Compound  Space group  Method  Remark  Result
BaCaFeN2  C2/m  DFT-PBEsol  not the ground state  magnetic moment 1.86 μB per formula unit
AmCl4Cs3O2  C2/c  r2SCAN+rVV10  -  total spin moment 4.0 μB per formula unit
Ni2O13Pb4W2  Imm2  DFT-r2SCAN  another spin order may be lower  magnetic moment per formula unit 5.7 μB
Co5Pd  P4/nmm  DFT-r2SCAN  the magnetic order is undecided  magnetic moment per formula unit 9.99 μB
Ca2MgN6Na4Si2  C2/m  DFT-r2SCAN  -  magnetic moment 0.00 μB per formula unit
As4Hf3Ni3  I-43d  r2SCAN+rVV10  -  total spin moment 0.00 μB/formula unit
Ag3Al2Ba  P6/mmm  DFT-r2SCAN  -  total magnetic moment 0.00 μB/formula unit
Mn2AuN  R-3m  DFT-r2SCAN  another spin order may be lower  total magnetic moment 5.61 μB/formula unit
CoRhSi  Pnma  DFT-r2SCAN  -  net moment 1.39 μB/formula unit
F8RhZn2  C2/m  DFT-r2SCAN  -  total magnetic moment 1.00 μB/formula unit
F3Y  P-3m1  DFT-r2SCAN  -  magnetic moment 0.00 μB/formula unit
LiMnGaAs2  P-4m2  DFT-r2SCAN  -  net magnetic moment 0.00 μB/formula unit
Cu2GaAlS4  I-4  DFT-r2SCAN  -  net magnetic moment 0.00 μB per formula unit
WPd8  I4/mmm  DFT-PBE  -  magnetic moment 0.00 μB/formula unit
CaB2C6  Cmmm  DFT-r2SCAN  -  net moment per formula unit 0.00 μB
Mg3NiO4  Pm-3m  DFT-HSE06  not the ground state; doubtful  magnetic moment 2.00 μB/formula unit
ZnVS2  R-3m  DFT-r2SCAN  -  magnetic moment 0.00 μB per formula unit
Nb2O8ScV  C222  DFT-HSE06  another spin order may be lower  total spin moment 2.00 μB/formula unit
Co4LuSb9Sn3  R3  r2SCAN+rVV10  -  total magnetic moment 0.00 μB/formula unit
CrF6K3  Fm-3m  r2SCAN+U+rVV10  the magnetic order is undecided  magnetic moment 3.0 μB/formula unit
Ti4WC5  I4/m  DFT-r2SCAN  -  net moment 0.00 μB/formula unit
Ag2EuZn2  I4/mmm  DFT-r2SCAN  another spin order may be lower  magnetic moment 7.30 μB/formula unit
Ba10LaO13V  P4mm  r2SCAN+U  -  magnetic moment 0.00 μB per formula unit
FeNiO2  P4/mmm  DFT-r2SCAN  another spin order may be lower  net magnetic moment 6.0 μB per formula unit